Simulation summary

YRuCu [Pnma], start: r²SCAN; G₀W₀@r2SCAN; τe at 2 eV (G₀W₀) 6.1 fs; G0W0 electron inelastic scattering length at 2 eV 2.1 nm; hot-hole lifetime at 2 eV (G0W0) 2.0 fs; hole IMFP at 2 eV (G0W0) 0.3 nm; G0W0 electron inelastic scattering length at 5 eV 0.43 nm
SrPdAu₄ [P6̄m2]; G₀W₀@r2SCAN; τe at 2 eV (G₀W₀) 8.07 fs; G0W0 electron inelastic scattering length at 2 eV 6.2 nm; G0W0 electron inelastic scattering length at 5 eV 1.2 nm; hot-hole lifetime at 2 eV (G0W0) 17.3 fs; hole IMFP at 2 eV (G0W0) 2.5 nm